compound	space group	functional	remark	ratio of the lattice thermal conductivity in r2SCAN with dispersion forces at 300 K in the best direction to that in the worst	lattice thermal conductivity in r2SCAN with dispersion forces at 300 K in the worst direction [W/(m K)]	mean lattice thermal conductivity at 300 K by the Boltzmann equation in r2SCAN [W/(m K)]
Sc2SnTe4	C2/m	Boltzmann equation in r²SCAN+rVV10	without scattering by electrons	1.68	1.07	1.38